crystal; symmetry; theory; theoretical min. direct gap [eV]; theoretical electronic band gap Eg with SOC included [eV]
Cu₂Cd₃Cl₈; C2/m; DFT-HSE06; 3.25; 3.18